Calculated properties

crystal & symmetry & functional & result \\
\hline
intermetallic Li2GdCu9 & No. 127 & PBE+U & unit-cell volume (Z = 2) 343.4 Å³; volume per atom 14.31 Å³ \\
half-Heusler NbCoSb & F-43m & r²SCAN & unit-cell volume 210.4 Å³; number of formula units Z 4 \\
intermetallic FeNi & No. 166 & LDA & unit-cell volume (hexagonal axes) 61.73 Å³; number of formula units Z 3 \\
intermetallic TiMoCu2 & No. 99 & MACE-MPA-0 (machine-learned potential) & unit-cell volume (4 atoms) 55.82 Å³; volume per atom 13.96 Å³ \\